First-principles data

Compound, Space group, Functional, μ_spin(Eu) [μB]
Eu2ZnGe2OS6, P-421m, HSE06, 6.88
K₂EuGeSe₅, "P2₁/c, no. 14", r2SCAN0, 6.95